DFT results

Calculations on Cu2SrSiTe4 [I-42m, no. 121] with HSE yield a computed VBM–CBM gap of 1.13 eV.
Calculations on the (100) facet of Hg3Te2Cl2 [I213, no. 199] with r2SCAN+rVV10 yield an E_surf of 0.42 J/m^2.
Calculations on the (30-1) facet of ordered MgTe0.5Se0.5 [Cm, no. 8] (Mg termination above Mg2Te2Se2) with r2SCAN+rVV10 yield a mean surface energy γ of 0.54 J/m^2 and an average tensile surface stress (τ11 + τ22)/2 of 0.2 N/m.
With HSE, we obtain for Pd3NiBa2Sb4 [P-4m2, no. 115] a computed VBM–CBM gap of 0.00 eV.
Calculations on TiMnZnS4 [Imma, no. 74] with r²SCAN yield a modulus of the manganese nuclear quadrupole coupling e²Qq/h of 15.2 MHz, a highest Mn NQR frequency of 4.57 MHz, an EFG Vzz (Ti) of 1.36 ×10²¹ V/m², an EFG asymmetry parameter η at the Ti site of 0.42, a modulus of the titanium nuclear quadrupole coupling e²Qq/h of 8.12 MHz and a highest Ti NQR frequency of 1.71 MHz.
Calculations on C13H12Br2N4OPb [P-1, no. 2] with r2SCAN+rVV10 yield a hole density-of-states effective mass of 6.4 m0, a Nv at 300 K of 4e+20 cm⁻³ and a ΔE(VB1–VB2) of 0.00 eV.
Calculations on In2Al3P4Sb [R3m] (+2% biaxial strain in the (11-20) plane, other dimensions held) with PET-OMat-S (machine-learned potential) yield a lowest zone-center optical phonon frequency (negative if imaginary) of 41.51 cm⁻¹.
With r2SCAN+D3(BJ), we obtain for F [I4/m, no. 87] (under an applied pressure of 0.5 GPa) a lowest zone-center optical phonon frequency (negative if imaginary) of -76.64 cm⁻¹.